Computed values

N2TeS2 in C2/m by HSE06 → electronic permittivity 8.55, refractive index 2.92, birefringence 1.666, reflectance below the gap 0.241, electronic polarisability 20.1 Å³ per formula unit
wurtzite boron phosphide by HSE06 → electronic permittivity 8.29, refractive index 2.88, birefringence 0.078, reflectance below the gap 0.235, electronic polarisability 3.95 Å³ per formula unit; vs expt.: BP (zinc-blende, F-43m): electronic permittivity 8.2; BP (zincblende, F-43m): refractive index 3.1 (300 K)
CaTi2O5 in Pbam by r2SCAN → electronic permittivity 4.86, ionic permittivity 23.6, refractive index 2.21, birefringence 0.268, reflectance below the gap 0.141, electronic polarisability 12.7 Å³ per formula unit
Ag2PbGeS4 in Ama2 by r2SCAN → electronic permittivity 7.71, ionic permittivity 19.2, refractive index 2.78, birefringence 0.081, reflectance below the gap 0.221, electronic polarisability 30.1 Å³ per formula unit
LiCaN in Pnma by HSE06 → electronic permittivity 4.95, refractive index 2.23, birefringence 0.078, reflectance below the gap 0.144, electronic polarisability 5.75 Å³ per formula unit
K6Co2O5 in P42/mnm by HSE06 → electronic permittivity 2.91, refractive index 1.71, birefringence 0.033, reflectance below the gap 0.068, electronic polarisability 23.7 Å³ per formula unit
CuAu2PS4 in P1 by r2SCAN → electronic permittivity 8.22, ionic permittivity 1.84, refractive index 2.87, birefringence 0.241, reflectance below the gap 0.233, electronic polarisability 27.6 Å³ per formula unit
SrMnF6 in R-3 by r2SCAN+U and HSE06 → electronic permittivity 2.30, ionic permittivity 3.59, refractive index 1.52, birefringence 0.015, reflectance below the gap 0.042, electronic polarisability 8.36 Å³ per formula unit
cryolite-type sodium hexafluorogallate by r2SCAN → electronic permittivity 1.92, ionic permittivity 5.15, refractive index 1.39, birefringence 0.003, reflectance below the gap 0.026, electronic polarisability 6.77 Å³ per formula unit
CuNbMoO6 in Cm by r2SCAN → electronic permittivity 8.71, lowest optical vibration -79 cm⁻¹, highest vibration at Γ, with the longitudinal shift 886 cm⁻¹, largest principal refractive index 3.24, largest principal Born charge of Mo 7.63 e
CaInAlS4 in Cmcm by HSE06 → electronic permittivity 4.53, refractive index 2.13, birefringence 0.134, reflectance below the gap 0.130, electronic polarisability 21.9 Å³ per formula unit
NaMnZr2F11 in C2/m by r2SCAN+U and HSE06 (remark: has imaginary modes) → electronic permittivity 2.11, refractive index 1.45, birefringence 0.014, reflectance below the gap 0.034, electronic polarisability 14.3 Å³ per formula unit, highest polar longitudinal frequency 671 cm-1
Sm3NS3 in Pnma by HSE06 → electronic permittivity 6.19, refractive index 2.49, birefringence 0.048, reflectance below the gap 0.182, electronic polarisability 23.7 Å³ per formula unit
α-bismuth arsenate by HSE06 → electronic permittivity 4.32, refractive index 2.08, birefringence 0.071, reflectance below the gap 0.123, electronic polarisability 10.1 Å³ per formula unit; vs expt.: refractive index 2.2 (rooseveltite, at 589 nm)
BaBi2O4 in C2/m by r2SCAN and r2SCAN+rVV10 → electronic permittivity 4.69, ionic permittivity 14.8, refractive index 2.17, birefringence 0.217, reflectance below the gap 0.136, electronic polarisability 17.4 Å³ per formula unit
scandium oxybromide in Pmmn by HSE06 → electronic permittivity 3.62, refractive index 1.90, birefringence 0.195, reflectance below the gap 0.097, electronic polarisability 6.73 Å³ per formula unit